DFT results

Pb3Ge in C2/m | PBEsol | volume of the conventional unit cell: 435.3 Å³ | number of atoms in the cell: 16 | volume per atom: 27.21 Å³